compound; symmetry; functional; remark; result
rhombohedral GaAl6P6As; R3m, #160; LDA; -; cell volume V (hexagonal axes, Z = 3) 851.8 Å³
HfNb2Se6; P-31m; SCAN+rVV10; -; "unit-cell volume (Z = 1) 206.0 Å³; volume per atom 22.89 Å³"
HgBr; I4/mmm; r2SCAN+D3(BJ); -; "volume of the conventional unit cell (8 atoms) 243.5 Å³; volume per atom 30.43 Å³"
InGaAl3P5; Imm2; GFN1-xTB (tight binding); -; "cell volume V 449.8 Å³; number of formula units Z 2; volume per atom 22.49 Å³"
orthorhombic ScAlTe3; Cmc2_1, #36; rev-vdW-DF2; -; "conventional cell volume (Z = 4) 623.2 Å³; volume per atom 31.16 Å³"
monoclinic TiSnS2Se2; P2/m, #10; PBE+D3(BJ); -; "unit cell volume 131.6 Å³; number of atoms in the cell 6"
tetragonal Zn2GeTe4; I-4, #82; SevenNet-l3i5 (machine-learned potential); -; unit cell volume (14 atoms) 434.2 Å³
SiIn; I-4m2; r2SCAN; -; "unit-cell volume (4 atoms) 84.87 Å³; volume per atom 21.22 Å³"
rhombohedral GaAlO3; R3c, #161; WC; -; "unit-cell volume (hexagonal axes) 278.1 Å³; number of atoms in the cell 30"
orthorhombic Ni3B; Pnma, #62; r2SCAN; -; "volume of the unit cell 146.4 Å³; number of formula units Z 4; volume per atom 9.150 Å³"
Al3Sc6InGa2N12; P-1; rev-vdW-DF2; doubtful: the cell isn't fully relaxed; "cell volume (24 atoms) 253.0 Å³; volume per atom 10.54 Å³"
triclinic C7H7NO3Se; P-1, #2; HSE06+D3; -; "unit-cell volume 390.4 Å³; number of atoms in the cell 38"
hexagonal Co3Cu; P6_3/mmc, #194; EAM (force field); -; "unit cell volume 90.26 Å³; number of formula units Z 2"
TiFe4In; F-43m; PET-OMat-S (machine-learned potential); -; volume of the unit cell (Z = 4) 323.1 Å³
orthorhombic PdCd2Zn; Pmm2, #25; r2SCAN; -; unit-cell volume (4 atoms) 69.00 Å³
orthorhombic CaCl2·H2O; Pnma, #62; r2SCAN+rVV10; -; cell volume V (24 atoms) 358.1 Å³
monoclinic SnCl4·8H2O; C2/c, #15; r2SCAN+rVV10; -; "cell volume V 1282 Å³; number of formula units Z 4; volume per atom 11.05 Å³"
orthorhombic La2Ti2O7; Cmc2_1, #36; HSE06; -; cell volume (Z = 4) 555.7 Å³
AsSeCl; C2/m; r2SCAN+D3(BJ); -; "cell volume V 293.9 Å³; number of formula units Z 4"
hexagonal ScAgO2; P6_3/mmc, #194; AM05; -; "unit cell volume (8 atoms) 109.4 Å³; volume per atom 13.67 Å³"
monoclinic GeBPO5; P2_1/c, #14; r2SCAN+rVV10; -; "conventional cell volume 368.0 Å³; number of atoms in the cell 32"
rhombohedral Ba2CuAu; R3m, #160; PBEsol; -; unit-cell volume (hexagonal axes, Z = 3) 432.5 Å³
rhombohedral TiTa2N2; R-3m, #166; r2SCAN; -; unit cell volume (hexagonal axes, 15 atoms) 177.0 Å³
rhombohedral PbNb2O6; R3, #146; MACE-MPA-0 (machine-learned potential); -; "unit-cell volume (hexagonal axes) 1178 Å³; number of formula units Z 9"
orthorhombic Pb4CdTe2S3; Immm, #71; r2SCAN; -; conventional cell volume (Z = 2) 577.8 Å³
LaYSc2O6; Pm; SevenNet-l3i5 (machine-learned potential); -; "unit-cell volume 139.4 Å³; number of formula units Z 1; volume per atom 13.94 Å³"
tetragonal Nb3Mo2Co; P4/mmm, #123; SevenNet-0 (machine-learned potential); -; "volume of the conventional unit cell (6 atoms) 97.03 Å³; volume per atom 16.17 Å³"
tetragonal Fe4TiSi3; P4/mmm, #123; MS2; -; "cell volume 85.44 Å³; number of atoms in the cell 8"
SrMgGa4; P6/mmm; PET-OMAD-S (machine-learned potential); -; volume of the conventional unit cell (Z = 1) 124.4 Å³
ZnHg3Te4; R3m; BEEF-vdW; -; conventional cell volume (hexagonal axes, 24 atoms) 869.8 Å³
B3 AlSb; -; r2SCAN; -; "cell volume 236.4 Å³; number of atoms in the cell 8"
trigonal LaCd3InSe5; P3m1, #156; r2SCAN; -; cell volume V (Z = 1) 301.6 Å³